First-principles data

niobium molybdenum oxide (Nb12MoO33) (P1)
functional: r2SCAN
elastic constant (C44): 82.7 GPa
elastic constant (C55): 51.9 GPa
elastic constant (C66): 47.5 GPa
elastic constant (C14): -4.8 GPa
elastic constant (C15): 1.1 GPa
elastic constant (C16): 0.4 GPa

CdO6PbTe (P-31c)
functional: r2SCAN shifted to the HSE06 gap
refractive index at 589 nm (across c): 2.17
refractive index at 589 nm (along c): 2.08

bismuth titanium fluoride (Bi8TiF6) (P4/nmm), (111) slab
functional: r2SCAN
remark: perhaps lowered by a distortion
surface energy: 0.1 J/m2

Fr3LaO8P2 (P-3m1)
functional: r2SCAN with spin–orbit coupling
valence spin splitting: 0.00 meV
valence spin splitting coefficient α: 0.00 eV Å
conduction spin splitting: 0.00 meV
conduction spin splitting coefficient α: 0.00 eV Å